formula & symmetry & theory & conventional cell volume (hexagonal axes) [Å³] & number of atoms in the cell \\
\hline
La$_{4}$MgZn$_{2}$ & #166 & r²SCAN & 621.8 & 21 \\